First-principles data

## K2Cu2ThS4 (C2/m)
r2SCAN shifted to the HSE06 gap results
refractive index along c* at a wavelength of 589 nm: 2.31
refractive index along the b axis at 589 nm: 2.52
index of refraction along a at a wavelength of 589 nm: 2.63

## monoclinic CuBaSiTe3 (Pc, no. 7)
r2SCAN+rVV10 results
hull distance: 14 meV per atom
cohesion energy: 3.90 eV per atom
ρ_calc: 5.46 g/cm3
formation enthalpy with spin-orbit coupling: -0.780 eV per atom
measured: CuBaSiTe3 (monoclinic): density 5.444 g/cm³ (from X-ray cell)

## tetragonal V2TlRb2F7 (I4/mmm, no. 139)
HSE06 hybrid DFT results
theoretical energy gap: 2.86 eV

## orthorhombic ZnCO3 (Pnma, no. 62)
r2SCAN meta-GGA results
K/G: 2.76
longitudinal speed of sound: 6.65 km/s
transverse wave speed cT: 3.29 km/s
average speed of sound: 3.69 km/s
Debye temperature (ΘD): 516 K
minimum phonon thermal conductivity: 1.6 W/m-K

## tetragonal TaScPtO6 (P4_2nm, no. 102)
r2SCAN meta-GGA results
root mean square atomic displacement (Pt, ∥ c, 298 K): 0.046 angstrom
rms displacement of Pt perpendicular to c at 298 K: 0.048 angstrom
root mean square atomic displacement (Sc, ∥ c, 298 K): 0.059 angstrom
rms displacement of Sc perpendicular to c at 298 K: 0.071 angstrom
root mean square atomic displacement (Ta, ∥ c, 298 K): 0.051 angstrom
rms displacement of Ta perpendicular to c at 298 K: 0.058 angstrom

## monoclinic Ba2MnO6H6 (P2_1/c, no. 14)
r2SCAN+U results
average Ba Bader charge: 1.63 e
average Mn Bader charge: 1.54 e
average O Bader charge: -1.34 e
average H Bader charge: 0.54 e

## SrMg6Al2 (P4/mmm)
r2SCAN meta-GGA results
stiffness matrix element C11: 78.5 GPa
stiffness matrix element C12: 9.9 GPa
stiffness matrix element C13: 33.8 GPa
stiffness matrix element C33: 50.9 GPa
stiffness matrix element C44: 35.6 GPa
stiffness matrix element C66: 26.1 GPa

## orthorhombic Mo5Ti3 (Imm2, no. 44)
EAM (force field) results
G_VRH: 89.42 GPa
polycrystalline Young's modulus (Hill): 231.3 GPa
Hill-averaged Poisson ratio: 0.294
polycrystalline longitudinal sound velocity: 6.196 km/s
transverse elastic wave velocity in the polycrystal: 3.349 km/s
Debye characteristic temperature from elastic data: 439.5 K

## orthorhombic BiSbO4 (Cmcm, no. 63)
HSE06 hybrid DFT results
theoretical energy gap: 3.34 eV

## a-Ta0.65Zn0.35O1.98
r2SCAN+rVV10 results
remark: a learned potential made the glass
volumetric mass density: 7.244 g/cm3
modulus of elasticity: 90.332 GPa
cation coordination number (mean): 5.207
bond length averaged over all bonds: 1.970 angstrom
per-atom formation energy: -2.685 eV per atom

## orthorhombic Fe2Ca3O7 (Cmc2_1, no. 36)
HSE06 hybrid DFT results
largest absolute integrated magnetization in any Fe atomic sphere: 3.49 μ_B

## orthorhombic AgLaSrS3 (Pnma, no. 62)
r2SCAN+rVV10 results
Ag a-axis RMS displacement at 298 K: 0.106 angstrom
root mean square displacement (RMSD) of Ag along the crystallographic b axis at 298 K: 0.118 angstrom
root mean square atomic displacement (Ag, ∥ c, 298 K): 0.123 angstrom
Sr a-axis RMS displacement at 298 K: 0.127 angstrom
root mean square displacement (RMSD) of Sr along the crystallographic b axis at 298 K: 0.097 angstrom
root mean square atomic displacement (Sr, ∥ c, 298 K): 0.101 angstrom

## rhombohedral Ag5Br4F (R3m, no. 160)
r2SCAN+rVV10 results
electron effective mass m*: 0.31 m0

## monoclinic MoRb4F10 (Cm, no. 8)
r2SCAN shifted to the HSE06 gap results
long-wavelength index of refraction: 1.52
ε∞: 2.31
refractive index n (λ = 589 nm): 1.55
Δn (long-wavelength limit): 0.025
birefringence at a wavelength of 589 nm: 0.044
energy at which direct absorption first reaches 1 per micrometre: 2.58 eV

## Co2B (I4/mcm)
GGA-PBEsol results
ρ(300 K): 15.0 μΩ-cm
measured: resistivity 33 μΩ cm (298 K)

## monoclinic Al9Pd3Y2 (C2/c, no. 15)
r2SCAN meta-GGA results
bulk modulus: 112 GPa